hexagonal Mn$_{4}$GeC$_{2}$As (space group P$\bar{6}$m2, #187) was studied in MACE-MPA-0 (machine-learned potential), where its unit-cell volume equals 90.31 Å³ and its number of formula units Z equals 1.
Within LDA, trigonal MgZnTe$_{2}$ (space group P3m1, #156) is found to have a cell volume V (4 atoms) of 120.2 Å³.
Within MEAM (force field), orthorhombic PtNi$_{2}$ (space group Immm, #71) is found to have a volume of the unit cell (Z = 2) of 73.72 Å³.
tetragonal LiIrSn$_{4}$ (space group I4/mcm, #140) was studied in r2SCAN, where its volume of the unit cell (Z = 4) equals 499.7 Å³.
tetragonal TiSi$_{4}$C$_{5}$ (space group I$\bar{4}$m2, #119) was studied in vdW-DF-C09, where its unit cell volume (20 atoms) equals 221.3 Å³.
Within PBE, orthorhombic AgNiSb (space group Pna2$_{1}$, #33) is found to have a unit cell volume (24 atoms) of 440.6 Å³ and a volume per atom of 18.36 Å³.
Within PET-OMat-S (machine-learned potential), In4GeSb2S (space group Fmm2) is found to have a unit cell volume of 1052 Å³ and a number of atoms in the cell of 32.
Se2O (space group C2) was studied in rVV10 (remark: doubtful: it relaxed to a cell whose proportions differ from the given one's by over 8%), where its unit-cell volume (Z = 2) equals 120.3 Å³.
monoclinic CdTeSe$_{2}$ (space group C2/m, #12) was studied in optB88-vdW, where its cell volume equals 221.7 Å³, its number of formula units Z equals 2 and its volume per atom equals 27.71 Å³.
Within HSE06, monoclinic Mg$_{2}$VO$_{3}$ (space group C2/m, #12) is found to have a conventional cell volume of 227.5 Å³ and a number of formula units Z of 4.
Within rev-vdW-DF2, trigonal TcF$_{6}$ (technetium hexafluoride) (space group P$\bar{3}$1m, #162) is found to have a cell volume V of 95.85 Å³ and a number of atoms in the cell of 7.
tetragonal GaSc$_{4}$Al$_{2}$N$_{7}$ (space group I4mm, #107) was studied in PBE, where its cell volume V (Z = 2) equals 295.5 Å³ and its volume per atom equals 10.55 Å³.
Within MACE-MPA-0 (machine-learned potential), Pb2NbO4 (space group I4/mmm) is found to have a unit cell volume of 221.3 Å³, a number of formula units Z of 2 and a volume per atom of 15.81 Å³.
rhombohedral TlYS$_{2}$ (space group R$\bar{3}$m, #166) was studied in PBEsol, where its conventional cell volume (hexagonal axes, 12 atoms) equals 300.5 Å³.
rhombohedral Ta$_{3}$Mn$_{3}$Al$_{2}$ (space group R3m, #160) was studied in PBE (remark: doubtful), where its unit cell volume (hexagonal axes, 24 atoms) equals 350.0 Å³.
Within r²SCAN+D3(BJ), TaMo3S8 (space group P-6m2) is found to have a unit cell volume (Z = 1) of 218.9 Å³.
orthorhombic HfTiW$_{6}$ (space group Cmmm, #65) was studied in r2SCAN, where its volume of the conventional unit cell equals 261.0 Å³ and its number of atoms in the cell equals 16.
Within r2SCAN, cubic Fe$_{5}$Al$_{3}$ (space group Im$\bar{3}$m, #229) is found to have a unit cell volume (Z = 2) of 198.1 Å³.
monoclinic Ca$_{3}$Sn$_{4}$Te$_{8}$ (space group C2/m, #12) was studied in r²SCAN+rVV10, where its unit cell volume (Z = 2) equals 993.3 Å³.
tetragonal CeFeSi (space group P4/nmm, #129) was studied in PBEsol, where its conventional cell volume equals 104.7 Å³ and its number of atoms in the cell equals 6.
monoclinic Sn$_{2}$S$_{3}$Se (space group Cm, #8) was studied in r²SCAN+D3(BJ), where its conventional cell volume equals 286.1 Å³ and its number of formula units Z equals 2.
Within PET-OMat-S (machine-learned potential), orthorhombic MgIn$_{2}$CuAl$_{3}$Ge$_{2}$ (space group Amm2, #38) is found to have a unit cell volume of 345.7 Å³ and a number of formula units Z of 2.
Within HSE06, cubic Hf$_{7}$Ta (space group Im$\bar{3}$m, #229) is found to have a cell volume V (Z = 2) of 350.8 Å³.
Within B3LYP, cubic IrSn$_{2}$ (space group Fm$\bar{3}$m, #225) is found to have a volume of the unit cell (Z = 4) of 268.0 Å³.